Calculated properties

α-tantalum hemicarbide (space group P-3m1, no. 164), P = 3 GPa by DFT (PBEsol) -> ΔV/V0 -1.067 %
CaCN2 (calcium cyanamide) (space group R-3m, no. 166), P = 8 GPa by DFT (PBEsol) -> ΔV/V0 -9.020 %